DFT-r2SCAN gives ordered Hg0.5Cd0.5In2Se4 [F-43m] a G of 18 GPa and an E-modulus of 49 GPa.
r²SCAN+rVV10 gives ordered Hg0.2Cd0.8Se [R3m] a G of 14 GPa and an E-modulus of 39 GPa.
r²SCAN+rVV10 gives C18H22N4O4 [P-1] a G of 9.5 GPa, an E-modulus of 24.6 GPa, a Poisson's ratio ν of 0.30, a density of 1.44 g/cm³, a hydrostatic bulk modulus of 13.8 GPa and an elastic anisotropy index Aᵁ of 17.
DFT-r2SCAN predicts that Au3 Mg4 Pt1 [P4/mmm] has a G of 31.1 GPa, an E-modulus of 84.6 GPa, a Poisson's ratio ν of 0.36, a density of 10.8 g/cm³, a hydrostatic bulk modulus of 101 GPa and an elastic anisotropy index Aᵁ of 5.1.
r²SCAN+U predicts that K1 Mn2 O12 P3 [R-3] has a G of 70 GPa and an E-modulus of 161 GPa.
DFT-r2SCAN predicts that ordered Hf0.5Ti0.5Sb0.5P0.5 [P6_3mc] has a G of 77.2 GPa, an E-modulus of 192 GPa, a Poisson's ratio ν of 0.24, a density of 8.16 g/cm³, a hydrostatic bulk modulus of 123 GPa and an elastic anisotropy index Aᵁ of 0.63.
DFT-r2SCAN gives Ca1 Pt1 Zr1 [P4/nmm] a G of 26.0 GPa, an E-modulus of 69.6 GPa, a Poisson's ratio ν of 0.34, a density of 7.05 g/cm³, a hydrostatic bulk modulus of 71.1 GPa and an elastic anisotropy index Aᵁ of 0.39.
r²SCAN+rVV10 gives 1T-TaS2 [P-3m1] a G of 34.8 GPa, an E-modulus of 84.4 GPa, a Poisson's ratio ν of 0.21, a density of 6.97 g/cm³, a hydrostatic bulk modulus of 38.5 GPa and an elastic anisotropy index Aᵁ of 4.3. In the lab, it shows a density of 7.1 g/cm³ (1s, pycnometry).
r²SCAN+rVV10 gives As1 La8 S4 Se3 [R-3m] a G of 42.2 GPa, an E-modulus of 108 GPa, a Poisson's ratio ν of 0.28, a density of 6.00 g/cm³, a hydrostatic bulk modulus of 80.1 GPa and an elastic anisotropy index Aᵁ of 2.0.
r²SCAN+U predicts that Co2 O10 P3 [P-1] has a G of 24 GPa and an E-modulus of 61 GPa.
DFT-r2SCAN gives Ir3 Rh3 W2 [Amm2] a G of 179 GPa, an E-modulus of 458 GPa, a Poisson's ratio ν of 0.28, a density of 18.3 g/cm³, a hydrostatic bulk modulus of 348 GPa and an elastic anisotropy index Aᵁ of 0.07.
r²SCAN+U predicts that Cu3 Mn1 O12 Se4 [P-1] has a G of 39.0 GPa, an E-modulus of 97.4 GPa, a Poisson's ratio ν of 0.25, a density of 5.28 g/cm³, a hydrostatic bulk modulus of 62.9 GPa and an elastic anisotropy index Aᵁ of 0.53.
DFT-r2SCAN predicts that AgAlSeS [I212121] has a G of 17.7 GPa, an E-modulus of 48.6 GPa, a Poisson's ratio ν of 0.37, a density of 4.47 g/cm³, a hydrostatic bulk modulus of 62.5 GPa and an elastic anisotropy index Aᵁ of 0.68.
DFT-r2SCAN predicts that Ta2Rh4Zn3 [C2/m] has a G of 65.2 GPa, an E-modulus of 177 GPa, a Poisson's ratio ν of 0.36, a density of 12.4 g/cm³, a hydrostatic bulk modulus of 205 GPa and an elastic anisotropy index Aᵁ of 2.3.
r²SCAN+rVV10 gives At2 Eu1 [P-3m1] a G of 7.1 GPa, an E-modulus of 17.9 GPa, a Poisson's ratio ν of 0.27, a density of 6.85 g/cm³, a hydrostatic bulk modulus of 12.7 GPa and an elastic anisotropy index Aᵁ of 1.0.
DFT-r2SCAN gives C1 In1 La2 Ru1 [P4/mmm] a G of 37.9 GPa, an E-modulus of 99.8 GPa, a Poisson's ratio ν of 0.32, a density of 7.23 g/cm³, a hydrostatic bulk modulus of 87.3 GPa and an elastic anisotropy index Aᵁ of 3.9.
DFT-r2SCAN predicts that Al1 Ba1 Cu2 [R-3m] has a G of 23.0 GPa, an E-modulus of 60.5 GPa, a Poisson's ratio ν of 0.31, a density of 5.27 g/cm³, a hydrostatic bulk modulus of 52.8 GPa and an elastic anisotropy index Aᵁ of 4.1.
r²SCAN+U gives Cu3 O12 Ru2 Ti2 [Pn-3] a G of 114 GPa and an E-modulus of 294 GPa.
r²SCAN+rVV10 predicts that Br7 Hg3 Rb1 [C2/m] has a G of 7 GPa and an E-modulus of 18 GPa.
r²SCAN+rVV10 predicts that Rb1 Sc5 Te8 [C2/m] has a G of 20.3 GPa, an E-modulus of 51.0 GPa, a Poisson's ratio ν of 0.25, a density of 5.03 g/cm³, a hydrostatic bulk modulus of 34.2 GPa and an elastic anisotropy index Aᵁ of 0.30.
DFT-r2SCAN gives Al1 Mn4 Zr1 [F-43m] a G of 67.2 GPa, an E-modulus of 140 GPa, a Poisson's ratio ν of 0.04, a density of 6.30 g/cm³, a hydrostatic bulk modulus of 51.0 GPa and an elastic anisotropy index Aᵁ of 0.20.
DFT-r2SCAN predicts that Th3 Tl5 [Cmcm] has a G of 29.7 GPa, an E-modulus of 78.9 GPa, a Poisson's ratio ν of 0.33, a density of 12.5 g/cm³, a hydrostatic bulk modulus of 76.4 GPa and an elastic anisotropy index Aᵁ of 0.05.
DFT-PBEsol gives Cr2GaC MAX phase a G of 129 GPa and an E-modulus of 317 GPa.
DFT-r2SCAN gives Mo2 Nb1 V1 W4 [P-4m2] a G of 121 GPa, an E-modulus of 317 GPa, a Poisson's ratio ν of 0.31, a density of 14.1 g/cm³, a hydrostatic bulk modulus of 275 GPa and an elastic anisotropy index Aᵁ of 0.22.